First-principles data

Crystal	Space group	System	Functional	Remark	Result
monoclinic zirconia	-	Ga_Zr–Ge_Zr pair	HSE06	a level of Ga_Zr–Ge_Zr may be missing	transition level above valence band (0/-1) 0.87 eV; transition level below conduction band (0/-1) 4.33 eV; transition level above valence band (-1/-3) 3.88 eV; transition level below conduction band (-1/-3) 1.32 eV
monoclinic hafnium oxide	P2_1/c	Ba_Hf–Ti_Hf pair	HSE06	-	transition level above valence band (-2/-3) 4.49 eV; transition level below conduction band (-2/-3) 1.20 eV